We ran PBEsol+DMFT on Ta$_2$V$_3$Ge in R$\bar{3}$m, rhombohedral and found that its γ is 14.412 mJ/(mol K²). When CrRu$_3$(0 0 1) in Pmmn, orthorhombic (slab thickness = 4.6 Å) is calculated with PBEsol+DMFT, the γ is 15.224 mJ/(mol K²).